First-principles data

Within r²SCAN, Th5GeS4 (Immm, #71) is found to have a volume of the unit cell of 488.8 Å³ and a number of formula units Z of 2.